DFT results

When Rb3Nb2AsSe11 [Cc] (r2SCAN+rVV10 optimized structure) is calculated with LC-ωPBE, the calculated bandgap energy is 6.5 eV.
We ran PET-MAD-S 1.6+D3(BJ) (machine-learned potential) on Al6AsP3Sb2 [P1] and found that its G_Hill is 38.01 GPa, its Hill-averaged Young's modulus is 96.04 GPa, its Hill-averaged Poisson ratio is 0.263, its Vickers hardness (empirical model) is 5.739 GPa, its vL (polycrystal) is 5.892 km s⁻¹ and its isotropic aggregate VS is 3.339 km s⁻¹.